Mo9Ta [P21/m] was studied in r²SCAN, where its ω_p equals 7.01 eV, its rms electron group velocity at E_F equals 7.69 ×10⁵ m/s, its figure of merit ρ_0λ equals 8.09 ×10⁻¹⁶ Ω m², its minimum unscreened plasma frequency equals 6.93 eV, its highest plasma frequency ω_p in any direction equals 7.10 eV and its ρ_0λ along the best axis equals 7.74 ×10⁻¹⁶ Ω m².

Within r²SCAN, Ca3Ga2Sn2 [Immm] is found to have an ω_p of 2.70 eV, an rms electron group velocity at E_F of 5.51 ×10⁵ m/s, a figure of merit ρ_0λ of 38.6 ×10⁻¹⁶ Ω m², a minimum unscreened plasma frequency of 1.43 eV, a highest plasma frequency ω_p in any direction of 3.16 eV and a ρ_0λ along the best axis of 25.4 ×10⁻¹⁶ Ω m².

Within r2SCAN+rVV10, La4AlSbN [Cmcm] is found to have an ω_p of 1.86 eV, an rms electron group velocity at E_F of 2.32 ×10⁵ m/s, a figure of merit ρ_0λ of 35.8 ×10⁻¹⁶ Ω m², a minimum unscreened plasma frequency of 1.71 eV, a highest plasma frequency ω_p in any direction of 2.01 eV and a ρ_0λ along the best axis of 29.6 ×10⁻¹⁶ Ω m².

AlIr2Mg4Si [P-6m2] was studied in r²SCAN, where its ω_p equals 5.08 eV, its rms electron group velocity at E_F equals 6.41 ×10⁵ m/s, its figure of merit ρ_0λ equals 14.4 ×10⁻¹⁶ Ω m², its minimum unscreened plasma frequency equals 1.77 eV, its highest plasma frequency ω_p in any direction equals 6.10 eV and its ρ_0λ along the best axis equals 10.5 ×10⁻¹⁶ Ω m².

cubic ScB12 was studied in r²SCAN, where its ω_p equals 5.20 eV, its rms electron group velocity at E_F equals 9.99 ×10⁵ m/s and its figure of merit ρ_0λ equals 18.2 ×10⁻¹⁶ Ω m².

La4RuIr2 [C2/m] was studied in r²SCAN, where its ω_p equals 2.76 eV, its rms electron group velocity at E_F equals 3.83 ×10⁵ m/s, its figure of merit ρ_0λ equals 27.0 ×10⁻¹⁶ Ω m², its minimum unscreened plasma frequency equals 2.41 eV, its highest plasma frequency ω_p in any direction equals 3.19 eV and its ρ_0λ along the best axis equals 21.0 ×10⁻¹⁶ Ω m².

Within r²SCAN, Y2Pd4Ga3Al [P-4m2] is found to have an ω_p of 4.53 eV, an rms electron group velocity at E_F of 5.01 ×10⁵ m/s, a figure of merit ρ_0λ of 12.8 ×10⁻¹⁶ Ω m², a minimum unscreened plasma frequency of 3.12 eV, a highest plasma frequency ω_p in any direction of 5.09 eV and a ρ_0λ along the best axis of 9.93 ×10⁻¹⁶ Ω m².

BiGa4Au3Sr2 [P-4m2] was studied in r²SCAN, where its ω_p equals 4.13 eV, its rms electron group velocity at E_F equals 6.73 ×10⁵ m/s, its figure of merit ρ_0λ equals 20.3 ×10⁻¹⁶ Ω m², its minimum unscreened plasma frequency equals 2.62 eV, its highest plasma frequency ω_p in any direction equals 4.70 eV and its ρ_0λ along the best axis equals 15.9 ×10⁻¹⁶ Ω m².

TiTa4Ir5 [P4/mmm] was studied in r²SCAN, where its ω_p equals 6.28 eV, its rms electron group velocity at E_F equals 5.85 ×10⁵ m/s, its figure of merit ρ_0λ equals 7.96 ×10⁻¹⁶ Ω m², its minimum unscreened plasma frequency equals 5.17 eV, its highest plasma frequency ω_p in any direction equals 6.77 eV and its ρ_0λ along the best axis equals 6.76 ×10⁻¹⁶ Ω m².

Within r²SCAN, TaTi3N [Pm-3m] is found to have an ω_p of 4.37 eV, an rms electron group velocity at E_F of 4.51 ×10⁵ m/s and a figure of merit ρ_0λ of 11.9 ×10⁻¹⁶ Ω m².

Rh2MgGe2 [I4/mmm] was studied in r²SCAN, where its ω_p equals 4.74 eV, its rms electron group velocity at E_F equals 6.57 ×10⁵ m/s, its figure of merit ρ_0λ equals 14.8 ×10⁻¹⁶ Ω m², its minimum unscreened plasma frequency equals 4.26 eV, its highest plasma frequency ω_p in any direction equals 5.58 eV and its ρ_0λ along the best axis equals 11.1 ×10⁻¹⁶ Ω m².

NbHf3N [Pm-3m] was studied in r²SCAN, where its ω_p equals 4.63 eV, its rms electron group velocity at E_F equals 5.32 ×10⁵ m/s and its figure of merit ρ_0λ equals 12.3 ×10⁻¹⁶ Ω m².